DFT results

| Crystal | Symmetry | Case | Functional | Conduction band minimum below the vacuum level [eV] |
|---|---|---|---|---|
| BiNbO4 | C2/c | (010) surface, 5.6 Å film | DFT-r2SCAN | 4.58 |
| SnSO4 | P-1 | (001) surface, ending in half a plane of O over S, from the bulk band edges | DFT-HSE06 | 2.54 |
| β-PtI2 | P21/c | (100) surface, ending in I over Pt, I and I, from the bulk band edges | DFT-HSE06 | 4.11 |
| triclinic Ag₂Te₄O₁₁ | P1̄, triclinic | (010) surface plane, terminated by half a layer of O, with half a layer of O and O beneath, from the bulk band edges | DFT-HSE06 | 5.34 |
| monticellite (CaMgSiO4) | Pnma | (010) surface, ending in half a plane of Mg over O, from the bulk band edges | DFT-HSE06 | 0.00 |
| monoclinic Bi₂Sb₄S₃Te₆ | Cm, monoclinic | atomically thin sheet, 2 ML | HSE06+D3 | 4.51 |
| rhombohedral BaMnC₂O₆ | R3̄, rhombohedral | (011̄2) surface plane, O-terminated, with C, O, O and BaMn beneath, from the bulk band edges | r2SCAN+U | 2.23 |
| monoclinic Fe₂Cu₂Ge₄O₁₃ | P2₁/m, monoclinic | (001) surface plane, terminated by 2 O, with Ge beneath, from the bulk band edges | DFT-HSE06 | 5.83 |